Calculated properties

Task: estimate the DFT-PBEsol result for the (100) surface of GdCuO3 (Pnma) (6.2 Å film).
Answer: mean nearest-neighbour (NN) spacing 1.912 angstrom, film thickness t from the outermost nuclear positions 4.853 angstrom and shortest interatomic distance d_min 1.812 angstrom

Q: What does DFT-r2SCAN give for BaGaInS4 (P4/nbm) (keeping the SrGaInS4 lattice)?
A: The mean nearest-neighbour (NN) spacing is 2.457 angstrom and the Ba-site bond length averaged over the 8 nearest neighbours is 3.241 angstrom.